Computed values

yttrium iridium sulfide (Y6IrS5) (#12) was studied in r²SCAN, where its bulk modulus equals 78 GPa.
Within HSE, neodymium manganese oxide (NdMnO4) (#141) (remark: 4f levels left out) is found to have a calculated band gap of 3.20 eV.
La2Ga6Al (C2/m) (no spin) was studied in r²SCAN, where its volume equals 20.6 Å³ per atom.
Within HSE, AlSc2Na3Sb3H3 (#146) is found to have a lowest optical phonon at the zone centre (negative if imaginary) of 43.61 cm⁻¹.
Within r2SCAN+rVV10, potassium sodium thallium chloride (K3Na2TlCl6) (#12) is found to have an energy above hull of 34 meV/atom, a cohesive energy of 3.30 eV/atom, a density of 2.89 g/cm³ and a formation energy with spin-orbit coupling of -2.014 eV/atom.
intermetallic La3Mg2Ga4 (#12) was studied in r²SCAN, where its nearest neighbours (Ga–Ga) equals 2.62 Å, its nearest neighbours (Mg–Ga) equals 2.71 Å and its nearest neighbours (La–Ga) equals 3.11 Å.
Hg2TeSe (#160) was studied in r2SCAN+rVV10, where its bulk modulus equals 47 GPa.
Within r2SCAN+rVV10, cesium gadolinium selenide (CsGdSe2) (#166) is found to have a mean Bader basin volume (Cs) of 37.1 Å³, a mean Bader basin volume (Gd) of 17.8 Å³ and a mean Bader basin volume (Se) of 37.8 Å³.